Calculations on Si–B–Al–O glass (19.8 at.% Si, 13 at.% B, 3.2 at.% Al and 64 at.% O) with r2SCAN (remark: a learned potential made the glass) yield an εs of 3.977.
With r2SCAN, we obtain for Al–Si–O glass (26.4 at.% Al, 11.3 at.% Si and 62.3 at.% O) (remark: a learned potential made the glass) an εs of 9.237.